Calculations on Zn2TeSe (P-4m2) with r2SCAN and r2SCAN+rVV10 yield an ordinary refractive index of 2.680 and a refractive index for light polarized along the c axis of 2.679.